Calculated properties

formula & symmetry & theory & result \\
\hline
AgZn2AlTe4 & I-42m, no. 121 & HSE06 & calculated band gap 2.01 eV \\
Mg2Pd5Pt4 & P-1, no. 2 & r2SCAN & elastic constant (C24) -17.9 GPa; elastic constant (C25) -9.9 GPa; elastic constant (C26) -0.4 GPa; elastic constant (C34) 14.2 GPa; elastic constant (C35) 15.2 GPa; elastic constant (C36) -10.7 GPa \\
NaCl-type lanthanum monoantimonide & - & r2SCAN+rVV10 & mean on site force constant (La) 95 N/m; mean on site force constant (Sb) 86 N/m \\
SrFeGe3 & I4mm & r2SCAN & net moment 0.00 μB/atom \\